ordered CdSe0.5Te0.5 in R3m
functional: DFT-HSE06
unit-cell volume (hexagonal axes, 24 atoms): 769.8 Å³
volume per atom: 32.07 Å³

BiYO2Te in I4mm
functional: DFT-PBE
unit cell volume: 203.2 Å³
number of atoms in the cell: 10

hafnium nitride (Hf3N) in P6_322
functional: HSEsol
cell volume (8 atoms): 136.6 Å³

schafarzikite-type zinc antimonite
functional: HSEsol
volume of the unit cell: 421.1 Å³
number of atoms in the cell: 28

Rh2S3 in Pbcn
functional: DFT-PBEsol
unit cell volume (Z = 4): 306.2 Å³
volume per atom: 15.31 Å³

Ac3MgIr in Imm2
functional: r²SCAN+rVV10
volume of the conventional unit cell (50 atoms): 1670 Å³

ScSb3Se3Te3 in Pm
functional: BEEF-vdW
conventional cell volume: 318.7 Å³
number of atoms in the cell: 10
volume per atom: 31.87 Å³

HfMoAg intermetallic in P4/nmm
functional: DFT-r2SCAN
volume of the unit cell (6 atoms): 107.0 Å³

rubidium protactinium hafnium selenide (Rb3Pa3HfSe8) in R-3m
functional: r²SCAN+rVV10
unit-cell volume (hexagonal axes, Z = 3): 1415 Å³

zircon scandium vanadate
functional: r²SCAN+rVV10
cell volume (Z = 4): 279.1 Å³

Li2In3 intermetallic in P4/m
functional: DFT-r2SCAN
volume of the conventional unit cell: 211.9 Å³
number of formula units Z: 2
volume per atom: 21.19 Å³

molybdenum cobalt arsenide (Mo2CoAs3) in R-3m
functional: r²SCAN+rVV10
volume of the conventional unit cell (hexagonal axes): 275.4 Å³
number of formula units Z: 3

MgCdSeS in I41md
functional: PBE0-1/3
unit-cell volume: 323.7 Å³
number of formula units Z: 4

SrGaSn3 intermetallic in C2/m
functional: DFT-r2SCAN
volume of the unit cell: 557.8 Å³
number of formula units Z: 4
volume per atom: 27.89 Å³

ordered W0.125Mo0.875 in P2/m
functional: DFT (LDA)
unit cell volume (8 atoms): 121.5 Å³
volume per atom: 15.19 Å³

NiAs-type AuSn
functional: MACE-MPA-0 (machine-learned potential)
unit cell volume (4 atoms): 95.38 Å³